| Crystal | Symmetry | Functional | Net magnetic moment [μB/formula unit] |
|---|---|---|---|
| RaBa<sub>3</sub>Nb<sub>2</sub>O<sub>9</sub> | P321, no. 150 | DFT (PBEsol) | 0.00 |